HISS run on ordered Sc0.6Ga0.4N (C2/m, No. 12), on the lattice of Sc3In2N5 finished: theoretical smallest direct gap = 3.167 eV
DFT (PBEsol) run on RbB2NbO6 (R-3, No. 148), on the lattice of KB2NbO6 finished: theoretical smallest direct gap = 2.628 eV
r2SCANh run on AgInTe2O8 (C2/m, No. 12), +3% biaxial strain in the (001) plane (remark: doubtful: it relaxed to a cell whose proportions differ from the given one's by over 8%) finished: theoretical smallest direct gap = 1.312 eV, energy relative to the unstrained cell = 5.975 meV/atom, mean in-plane stress, positive in tension = 2.165 GPa
mTASK run on NaKTe (F-43m, No. 216) finished: theoretical smallest direct gap = 5.663 eV
HSE06 hybrid DFT run on LiPoO2Br(001) surface (P21/m, No. 11), 14.3 Å film finished: theoretical smallest direct gap = 2.964 eV
HSE06+D3(BJ) run on C48H26N20 (P-1, No. 2), at 1.5 GPa (remark: doubtful: the gap is so narrow that the bands may be crossed or inverted) finished: theoretical smallest direct gap = 0.210 eV
GW (G0W0 from HSE06) run on ilmenite-type zinc metatitanate finished: theoretical smallest direct gap = 5.397 eV [observed: band gap 3.1 eV]
r2SCAN meta-GGA run on CsRbSF6 (P3m1, No. 156) finished: theoretical smallest direct gap = 4.768 eV
r2SCAN50 run on pyrite-type cadmium peroxide finished: theoretical smallest direct gap = 6.718 eV
r2SCAN+rVV10 run on CaNiAsN(100) surface (P4/nmm, No. 129), 3.7 Å film (remark: doubtful: the gap is so narrow that the bands may be crossed or inverted) finished: theoretical smallest direct gap = 0.287 eV
HSE06 hybrid DFT run on In4AlN5 (Cm), -1% biaxial strain in the (001) plane finished: theoretical smallest direct gap = 1.116 eV
HLE16 run on Hf2ZrSnSe8 (P3m1), +1.2% shear strain between [11-20] and [0001] finished: theoretical smallest direct gap = 1.283 eV
HSE06 hybrid DFT run on Ru4Al3In9 (P1), +2.4% biaxial strain in the (001) plane finished: theoretical smallest direct gap = 0.950 eV
r2SCAN0 run on Sc3IrO6 (R-3, No. 148) finished: theoretical smallest direct gap = 4.946 eV
HSE06+D3 run on C5H4P2O3Se2 (P-1, No. 2), at 2 GPa finished: theoretical smallest direct gap = 2.329 eV, hole mass (harmonic mean over directions) = 1.739 m_e
DFT (PBEsol) run on ordered Mg0.125Zn0.875O (Cm, No. 8) finished: theoretical smallest direct gap = 0.971 eV
HSE06 hybrid DFT run on ordered In0.25Ga0.25Al0.5N (Amm2, No. 38) finished: theoretical smallest direct gap = 2.908 eV
HISS run on ordered Sn0.25Ge0.75Se0.25Te0.75 (Pm, No. 6), -1.5% biaxial strain in the (001) plane, other dimensions held finished: theoretical smallest direct gap = 0.874 eV
HSE06 hybrid DFT run on zinc-blende beryllium selenide (F-43m, No. 216) finished: theoretical smallest direct gap = 5.525 eV [observed: smallest direct gap 5.5 eV (zincblende, direct gap at zone centre)]
HSE06@PBE run on CsLaS2 (R-3m, No. 166), -0.8% biaxial strain in the (11-20) plane finished: theoretical smallest direct gap = 3.561 eV
DFT (PBEsol) run on Ti5Pt3Ni2Ge5 (C2, No. 5) finished: theoretical smallest direct gap = 0.866 eV
HSE06 hybrid DFT run on Be2Si2P3Bi (C2, No. 5) finished: theoretical smallest direct gap = 1.258 eV, hole mass (harmonic mean over directions) = 0.330 m_e
r2SCAN meta-GGA run on PbCd4Se5 (Imm2), -1.5% uniaxial strain along [001] finished: theoretical smallest direct gap = 1.821 eV
HSE06 hybrid DFT run on Sr2Cd3O5 (Immm, No. 71), on the lattice of Sr2Zn3O5 (remark: doubtful) finished: theoretical smallest direct gap = 1.258 eV
HSE06+D3 run on NaGaSe2 (Ibam, No. 72), on the lattice of AgGaSe2 finished: theoretical smallest direct gap = 3.338 eV
HSE06 hybrid DFT run on NiMoF6 (R-3, No. 148) finished: theoretical smallest direct gap = 2.340 eV, shear modulus (Hill average) = 26.02 GPa, Young's modulus (Hill average) = 57.61 GPa, elastic constant C11 = 48.44 GPa, elastic constant C12 = -7.21 GPa, elastic constant C13 = 22.39 GPa
DFT-LDA run on tin disulfide (R-3m, No. 166), -1.2% uniaxial strain along [1-100] finished: theoretical smallest direct gap = 1.228 eV [observed: unstrained SnS2 (CdI2 type, P-3m1): smallest direct gap 2.88 eV (single crystal, forbidden direct transitions, optical absorption)]
HSE06 hybrid DFT run on K2CuIrH6 (P-3m1, No. 164), +1% biaxial strain in the (0001) plane finished: theoretical smallest direct gap = 3.231 eV, energy relative to the unstrained cell = 0.470 meV/atom, mean in-plane stress, positive in tension = 0.499 GPa
r2SCAN meta-GGA run on ordered MgHf0.5Ti0.5N2 (P2/m, No. 10), +1.5% uniaxial strain along [001], other dimensions held finished: theoretical smallest direct gap = 0.963 eV
HSE06 hybrid DFT run on ordered Ge0.5Si0.5O2 (I41md, No. 109) finished: theoretical smallest direct gap = 5.290 eV
HSE06+D3 run on ordered In0.25Al0.625Ga0.125Te0.5S0.5 (Cm, No. 8), +3.6% biaxial strain in the (100) plane, other dimensions held finished: theoretical smallest direct gap = 0.968 eV, energy relative to the unstrained cell = 20.56 meV/atom, mean in-plane stress, positive in tension = 3.149 GPa
HSE06 hybrid DFT run on In3Ga4P6As (R3m), on the lattice of In3Al4P6As finished: theoretical smallest direct gap = 1.508 eV